compound, space group, theory, remark, result
AuRbSe3, No. 15, r2SCAN+rVV10, -, unit cell volume 615.6 Å³; number of formula units Z 4
Cd4Ag4Ba3, No. 71, r²SCAN, -, unit-cell volume (22 atoms) 649.2 Å³
Ni3CoPrC, No. 191, PBE, -, cell volume 154.4 Å³; number of formula units Z 2
In3Se2, No. 12, r²SCAN, -, volume of the unit cell 270.3 Å³; number of atoms in the cell 10; volume per atom 27.03 Å³
ZnHgCd4Te6, No. 156, HSE06, -, volume of the conventional unit cell (Z = 1) 411.7 Å³; volume per atom 34.31 Å³
NbTa2Cs3O9, No. 65, SevenNet-l3i5 (machine-learned potential), -, unit cell volume 429.9 Å³; number of atoms in the cell 30
NiCoY2Se6, No. 148, TM, -, cell volume V (hexagonal axes) 580.2 Å³; number of formula units Z 3
V2NbGa2, P4/mbm, SevenNet-0 (machine-learned potential), doubtful: it relaxed to a cell whose proportions differ from the given one's by over 8%, volume of the unit cell 152.1 Å³; number of atoms in the cell 10